First-principles data

K2Se3 in Cmc21
functional: r²SCAN
unit cell volume: 619.6 Å³
number of atoms in the cell: 20
volume per atom: 30.98 Å³

lead(IV) oxide in C2/m, no. 12
functional: AM05
unit cell volume (18 atoms): 272.3 Å³

Ag2ZnSnS4 in I-42m
functional: HSE06
unit cell volume: 370.9 Å³
number of formula units Z: 2
volume per atom: 23.18 Å³

Sb<sub>4</sub>S<sub>3</sub>Te<sub>3</sub> in C2/m, no. 12
functional: r2SCAN+D3(BJ)
unit cell volume: 582.5 Å³
number of formula units Z: 2